Calculated properties

- Cd2 Ga4 Ge2 Y3 (space group P3̄m1): DFT (r2SCAN) total magnetic moment 0.00 μB/formula unit
- In1 Li1 Mg1 Te3 (space group P1): HSEsol total magnetic moment 0.00 μB/formula unit
- Ga1 Pu1 Zn1 (space group Imma): DFT (r2SCAN) (remark: another spin order may be lower) total magnetic moment 5.59 μB/formula unit
- CsCuScF6 (space group Imma): r2SCAN+U total magnetic moment 0.00 μB/formula unit